Gd2Si2O7 (P-1) by derived from displacements and Berry phases for the dielectric response (r²SCAN) => average polar-mode frequency ⟨ω⟩ 110 cm-1
DyO19Ta7 (P-6c2) by r²SCAN => energy offset between the first and second valence bands 0.00 eV
Fe2GaZn (I4/mmm) by AM05 => computed bandgap 0.0 eV
AlSb(001)–HfGe interface by r²SCAN with HSE06 band edges (remark: this method failed its lab check) => n-type barrier height 0.87 eV, p-type barrier height 0.71 eV